Calculated properties

compound	space group	theory	electron effective mass m* [m0]
Cs2KNaOAt2	Immm	SG4	0.29
In2Se5S	P1	optB86b-vdW	0.31